- Zn₁₁Ba₃ (#71): r2SCAN volume-normalised absorption cross-section of a small spherical particle in water over 400–700 nm 17 μm²/μm³, volume-normalised absorption cross-section of a small spherical particle in water over 700–1350 nm 6.2 μm²/μm³
- C₁₂H₈Ag₃N₃O₇ (#2): r2SCAN+rVV10 shifted to the HSE06 gap principal refractive index at 589 nm (11° from b) 1.81, real part of the refractive index at 589 nm with the electric field 22° off the a axis 1.93, principal refractive index at 589 nm (axis inclined 41° to c) 1.98
- InGaZnO₄(112̄0) on a BaF₂(111) substrate: r2SCAN+rVV10 with HSE06 band edges Ev(InGaZnO₄) - Ev(BaF₂) 2.96 eV, Ec(InGaZnO₄) - Ec(BaF₂) -2.89 eV
- TaW3Nb2 (Cmm2): HSE06 mean density of states in a window of roughly ±0.2 eV centred on EF 0.640 states/eV per atom